First-principles data

crystal; symmetry; method; result
In6IrO12; R-3; r²SCAN; "mean linear expansion coefficient α at 1000 K 8.0 ×10⁻⁶ K⁻¹; mean linear expansion coefficient α at 1300 K 8.1 ×10⁻⁶ K⁻¹"
Ta3W; Immm; r²SCAN; "mean linear expansion coefficient α at 100 K 4.0 ×10⁻⁶ K⁻¹; mean linear expansion coefficient α at 200 K 5.2 ×10⁻⁶ K⁻¹; mean linear expansion coefficient α at 300 K 5.5 ×10⁻⁶ K⁻¹; mean linear expansion coefficient α at 400 K 5.6 ×10⁻⁶ K⁻¹; mean linear expansion coefficient α at 500 K 5.7 ×10⁻⁶ K⁻¹; mean linear expansion coefficient α at 700 K 5.8 ×10⁻⁶ K⁻¹"